Calculated properties

Q: What does r2SCAN meta-GGA give for SnP3O9 in P312?
A: The atomic volume is 16.3 Å³ per atom.

Task: estimate the r²SCAN+rVV10 result for the (010) surface of CsBiGeS4 in P21/c (ending in half a plane of S over half a plane of S, S, Bi, Ge, Cs2S2, Ge, Bi, S and 2 S, from the bulk band edges).
Answer: surface electron affinity χ 3.94 eV

Task: estimate the r2SCAN meta-GGA result for Nb6V3Ni3C2 in Imm2.
Answer: D(E_F) 0.60 per eV per atom

Q: What does r2SCAN meta-GGA give for the (010) surface of MgGa2F6 in C2/c (ending in 2 F over 2 F and Mg)?
A: The specific surface energy is 0.27 J/m^2.

Task: estimate the r²SCAN+rVV10 result for Sc5Cl8 in C2/m.
Answer: atomic volume 23.4 Å³ per atom

Q: What does r²SCAN+rVV10 give for La3Sb2Te in Immm?
A: The DOS(E_F) (with SOC) is 0.35 per eV per atom.

Task: estimate the HSE06 hybrid DFT result for substitutional Ru on the Mg site (Ru(Mg)) (site 1 of 2) in Mg2SiO4 in P-3m1 (substituted fraction x = 1/8).
Answer: lattice parameter a 5.944 Å, c 4.772 Å, mean dopant-site bond length (CN = 6) 2.216 Å and lattice volume change on a per-atom basis -0.145 %

Task: estimate the r2SCAN meta-GGA result for HgMnIO6 in C2.
Answer: free-carrier plasma frequency 0.87 eV, v_F,rms 1.91 ×10⁵ m/s, interconnect figure of merit ρλ 219 ×10⁻¹⁶ Ω m², minimum plasma energy ħω_p 0.82 eV, maximum plasma frequency 0.92 eV and best-axis ρλ 153 ×10⁻¹⁶ Ω m²

Task: estimate the r²SCAN + spin-orbit coupling result for Ba2Cu2O5 in Pna2_1.
Answer: spin-splitting energy ΔE (VB) 2 meV and SOC-induced conduction-band spin splitting 0.00 meV

Task: estimate the HSE06+BSE result for LaNbO4 in I4_1/a (remark: doubtful).
Answer: binding energy of the first direct exciton 0.851 eV, lowest optically allowed excitonic transition energy 5.225 eV and refractive index at 589 nm including excitonic effects 2.159
As measured, LaNbO4 (C2/c) has a refractive index of 2.2 (at 589 nm, greatest principal value).

Q: What does HSE06 + spin-orbit coupling give for an InxGa1−xAs (x = 0.1875)/In0.375Ga0.625As0.875P0.125 heterostructure, pseudomorphic on GaAs(001)?
A: The ΔE_c (second layer relative to the first layer) is -0.0674 eV, the ΔE_v (first layer relative to the second layer) is -0.0115 eV, the calculated band gap E_g of the first layer is 1.03 eV and the calculated band gap E_g of the second layer is 0.956 eV.

Task: estimate the r²SCAN + spin-orbit coupling result for electrons in Ti2SnO6 in P-31m.
Answer: S (300 K, doping 1e+18 cm⁻³) -538 μV K⁻¹, S (300 K, doping 1e+19 cm⁻³) -341 μV K⁻¹, S (300 K, doping 1e+20 cm⁻³) -159 μV K⁻¹ and S (300 K, doping 1e+21 cm⁻³) -46 μV K⁻¹

Q: What does PBE0 give for Ba3Dy2P4S16 in Pbcn (remark: 4f levels left out)?
A: The calculated minimum direct band gap is 4.19 eV.

Task: estimate the r2SCAN meta-GGA result for Ca2Sc4Bi3O2 in I4/mmm.
Answer: Ca-site V_zz -0.45 ×10²¹ V/m², EFG asymmetry (Ca) 0.00, Ca quadrupolar coupling constant C_Q (absolute value) 0.446 MHz, max. NQR freq. (Ca) 0.096 MHz, Sc-site V_zz -3.76 ×10²¹ V/m² and EFG asymmetry (Sc) 0.99

Q: What does DFT (PBEsol) give for ScNb2Mo in Immm?
A: The resistivity ρ at 300 K is 39.3 μΩ·cm.

Q: What does r2SCAN meta-GGA give for Zr2NbH6 in I4/mmm?
A: The bulk modulus B is 153 GPa.